Calculated properties

Mo2SeS3 (P3m1) by r²SCAN and r²SCAN+rVV10 -> highest linear electro-optical (Pockels) coefficient 2.75 pm/V, maximum electro-optic figure of merit n³r 41.1 pm/V, maximum electro-optic figure of merit n³r/ε (ε along the field) 6.74 pm/V